DFT results

r2SCAN predicts that YZn3 [Pnma, #62] has a cell volume (16 atoms) of 289.3 Å³ and a volume per atom of 18.08 Å³. r2SCAN predicts that TaIr2 [I41/amd, #141] has a cell volume of 364.8 Å³ and a number of atoms in the cell of 24. r2SCAN gives K3InP2 [Ibam, #72] a cell volume (24 atoms) of 757.0 Å³. PET-OMat-S (machine-learned potential) predicts that Cu2CrAlO4 [C2/m, #12] has a cell volume (Z = 2) of 173.2 Å³. r2SCAN gives Sc3Ti2Ir3 [P63/mcm, #193] a cell volume (Z = 2) of 281.3 Å³. SevenNet-l3i5 (machine-learned potential) gives Sr4ZnCdP2As2 [Pm, #6] a cell volume of 293.6 Å³ and a number of atoms in the cell of 10. PBEsol predicts that Sr2HgSn [Pm-3m, #221] has a cell volume (Z = 4) of 497.4 Å³. r²SCAN+rVV10 predicts that Li4BaAs2 [R-3m, #166] has a cell volume (hexagonal axes) of 429.4 Å³ and a number of atoms in the cell of 21. r²SCAN+U gives Mg2Co3O5 [P-1, #2] a cell volume (Z = 2) of 191.0 Å³. r2SCAN gives Li7B2 [P-6m2, #187] a cell volume of 148.8 Å³ and a number of formula units Z of 1. r2SCAN predicts that In14SnBi [P4/mmm, #123] has a cell volume (16 atoms) of 430.1 Å³. r2SCAN predicts that Co6NiCuB4 [Pm, #6] has a cell volume (Z = 1) of 104.0 Å³. r²SCAN+rVV10 predicts that Ca4Cu3Zn2P5 [P63/mmc, #194] has a cell volume (28 atoms) of 513.5 Å³. r2SCAN predicts that LuAsO3 [R3m, #160] has a cell volume (hexagonal axes, Z = 3) of 246.9 Å³ and a volume per atom of 16.46 Å³. vdW-DF-C09 predicts that LaAu4 [I4/mmm, #139] has a cell volume (10 atoms) of 210.7 Å³. WC predicts that ZrAu5P [P4/mmm, #123] has a cell volume of 129.1 Å³ and a number of atoms in the cell of 7. r2SCAN gives Sr2Pt3AuGe4 [P-4m2, #115] a cell volume of 200.6 Å³ and a number of formula units Z of 1. HSE06+D3 predicts that PdPtI4 [R-3, #148] has a cell volume (hexagonal axes) of 1668 Å³ and a number of atoms in the cell of 54. r2SCAN predicts that K2NaTiOF5 [I4mm, #107] has a cell volume (20 atoms) of 286.4 Å³. r2SCAN predicts that MgMnSc4S8 [R3m] has a cell volume (hexagonal axes) of 910.6 Å³ and a number of atoms in the cell of 42. revTPSS predicts that Rb2AgVS4 [Fddd, #70] has a cell volume (64 atoms) of 1852 Å³. r²SCANh gives sulvanite (Cu3VS4) a cell volume (Z = 1) of 156.9 Å³. HSE06 predicts that RbKCd2As2 [P-3m1] has a cell volume of 189.4 Å³ and a number of atoms in the cell of 6. r²SCAN+U+rVV10 predicts that VMoO5 [P4/n] has a cell volume (Z = 2) of 177.2 Å³ and a volume per atom of 12.66 Å³.